RbIBr [C2/m]; r2SCAN+D3(BJ) (remark: doubtful); orientationally averaged effective hole mass (harmonic average): 2.634 m_e
SbAlI6 [C2/m]; vdW-DF-C09; orientationally averaged effective hole mass (harmonic average): 2.123 m_e
Al7Sb5As2 [R3m]; DFT (r2SCAN); orientationally averaged effective hole mass (harmonic average): 0.256 m_e
C4H8N2O2Se [P-1], at 1.5 GPa; rVV10; orientationally averaged effective hole mass (harmonic average): 2.834 m_e
YLuCu2Te4 [P2/m]; r2SCAN+D3(BJ)-ATM; orientationally averaged effective hole mass (harmonic average): 0.327 m_e
PbSbO2I [P21/m]; mBEEF (remark: doubtful); orientationally averaged effective hole mass (harmonic average): 1.369 m_e
K2Sn2PSb [P3m1]; MS2 (remark: doubtful: the gap is so narrow that the bands may be inverted); orientationally averaged effective hole mass (harmonic average): 0.176 m_e
Sc5Ga3N8 [P2/m]; DFT (r2SCAN); orientationally averaged effective hole mass (harmonic average): 0.527 m_e
ScInN2 [R-3m]; mTASK; orientationally averaged effective hole mass (harmonic average): 0.406 m_e
Li6PO5I [F-43m], +2% biaxial strain in the (001) plane; GLLB-SC (remark: doubtful); orientationally averaged effective hole mass (harmonic average): 3.064 m_e
AgAsO3 [C2/m]; PBEsol+D3(BJ) (remark: doubtful); orientationally averaged effective hole mass (harmonic average): 0.767 m_e
Cs4Ca2Te3S [Cm]; HSE12; orientationally averaged effective hole mass (harmonic average): 1.212 m_e; highest phonon frequency at q = 0 for the cell used in the calculation: 276.7 cm-1; ΔH_mix relative to Cs2CaTe2 (Ibam) and Cs2CaS2 (Ibam): 3.925 meV per atom
Na2Li2TiO4 [C2/m]; DFT (PBEsol) (remark: doubtful); orientationally averaged effective hole mass (harmonic average): 1.256 m_e
KIrS2 [R3m]; DFT (PBEsol); orientationally averaged effective hole mass (harmonic average): 0.958 m_e; Hill-averaged shear modulus GH: 40.04 GPa; isotropic Young's modulus in the Voigt–Reuss–Hill (VRH) scheme: 102.4 GPa; second-order elastic constant C11: 169.5 GPa; second-order elastic constant C12: 61.58 GPa
C32H34N2O2S2 [P-1], at 4.5 GPa; DFT (LDA) (remark: doubtful); orientationally averaged effective hole mass (harmonic average): 4.030 m_e
LiTlO [C2/m]; DFT (r2SCAN); orientationally averaged effective hole mass (harmonic average): 0.688 m_e
SrPb2Hf3O9 [Cmmm]; DFT (PBEsol) (remark: doubtful); orientationally averaged effective hole mass (harmonic average): 1.562 m_e
RbCrS2O8 [P-3], +3.6% shear strain between [0001] and [1-100]; hybrid DFT (HSE06) (remark: doubtful); orientationally averaged effective hole mass (harmonic average): 5.345 m_e
TiS2O6 [P-3m1]; optB88-vdW; orientationally averaged effective hole mass (harmonic average): 1.224 m_e
BaRhO6I [P312]; DFT (PBEsol) (remark: doubtful: two programs disagree under PBEsol); orientationally averaged effective hole mass (harmonic average): 2.343 m_e
C12H12S4 [P2_1/c], at 1 GPa; DFT (LDA); orientationally averaged effective hole mass (harmonic average): 0.675 m_e
Fr2LuAgBr6 [Fm-3m]; TASK; orientationally averaged effective hole mass (harmonic average): 0.794 m_e
MgZn3Se3Te [Amm2]; DFT (LDA); orientationally averaged effective hole mass (harmonic average): 0.231 m_e
K2PbCl4 [C2/m]; WC; orientationally averaged effective hole mass (harmonic average): 1.176 m_e; Hill-averaged shear modulus GH: 8.23 GPa; isotropic Young's modulus in the Voigt–Reuss–Hill (VRH) scheme: 21.24 GPa; νH: 0.290; vL (polycrystal): 2.910 km/s